Computed values

terbium cobalt arsenide (TbCo2As2) [I4/mmm]
functional: r2SCAN
remark: 4f moments left out
total magnetic moment: 1.77 μB per formula unit

Mg8Sn8Sb15N [C2]
functional: HSEsol
magnetic moment per formula unit: 0.00 μB

silver palladium fluoride (AgPdF6) [Cc]
functional: r2SCAN
total magnetic moment: 1.00 μB/formula unit

NbMoNi2Co4 intermetallic [Cmmm]
functional: OFR2
remark: another spin order may be lower
total magnetic moment: 0.72 μB/formula unit

CrPd3Zn2 [P4/mmm]
functional: PBE
magnetic moment per formula unit: 0.00 μB

MoTc7As15Te [Pm]
functional: optB88-vdW
magnetic moment: 0.00 μB/formula unit

lanthanum cobalt boride (La5Co21B3) [Cm]
functional: r2SCAN
magnetic moment: 25.95 μB/formula unit

strontium magnesium arsenide (SrMg2As2) [P-3m1]
functional: HSE06
total spin moment: 0.00 μB per formula unit

calcium technetium oxide (CaTcO3) [R-3c]
functional: r2SCAN
net moment: 0.00 μB/formula unit

LaRhSe3 [Pnma]
functional: r2SCAN+rVV10
magnetic moment: 0.00 μB per formula unit

Fe3Pt [P4/mmm]
functional: WC
magnetic moment: 8.55 μB per formula unit

Ni2PdAgN [P4/mmm]
functional: r2SCAN
magnetic moment per formula unit: 1.36 μB

AcPdSb [F-43m]
functional: r2SCAN+rVV10
net magnetic moment: 0.00 μB per formula unit

Ta4Be2C3N3 [R-3m]
functional: r2SCAN
net magnetic moment: 0.00 μB/formula unit

La2ThB6C3 [R-3m]
functional: r2SCAN
total spin moment per formula unit: 0.00 μB

Co2FeRhSe6 [R3]
functional: r2SCAN
magnetic moment: 0.84 μB per formula unit

Li2IrPd intermetallic [Pmm2]
functional: r2SCAN
magnetic moment: 0.00 μB/formula unit

TmCuS2 [Pnma]
functional: r2SCAN
remark: 4f moments left out
total magnetic moment: 0.00 μB per formula unit

VO(AsO4) [P4/n]
functional: PBE
total magnetic moment per formula unit: 0.00 μB

copper indium tin selenide (CuInSnSe4) [I-4]
functional: r2SCAN+rVV10
net moment: 0.00 μB/formula unit

FeRuIrGa [F-43m]
functional: r2SCAN
total magnetic moment: 4.2 μB/formula unit

CoNi2RhAl4 intermetallic [Fmm2]
functional: PBEsol
remark: another spin order may be lower
magnetic moment: 0.50 μB/formula unit

Ce3Pd3Bi4 intermetallic [I-43d]
functional: BLYP
remark: in its own antiferromagnetic order
magnetic moment per formula unit: 0.00 μB

Co3Au3Ag2 intermetallic [Pm]
functional: HSE06
net moment per formula unit: 0.00 μB

wurtzite AlP [P6_3mc]
functional: r2SCAN
magnetic moment: 0.00 μB/formula unit

barium manganese antimonide (BaMnSb) [Pnma]
functional: PBE
remark: another spin order may be lower
magnetic moment per formula unit: 3.99 μB

MnCN2 [R-3m]
functional: PBEsol
net moment per formula unit: 0.00 μB

thallium lanthanum telluride (TlLaTe2) [P6_3/mmc]
functional: r2SCAN+rVV10
magnetic moment: 0.00 μB/formula unit

AlI3Cl6 [C2/c]
functional: r2SCAN+rVV10
magnetic moment: 0.00 μB per formula unit

cubic BaZrO3 [Pm-3m]
functional: r2SCAN
net magnetic moment: 0.00 μB per formula unit

Li2YAg2Te4 [P-3m1]
functional: r2SCAN+D4
total magnetic moment: 0.00 μB/formula unit

Sc3PtZn2 intermetallic [P-3m1]
functional: r2SCAN
net magnetic moment: 0.00 μB/formula unit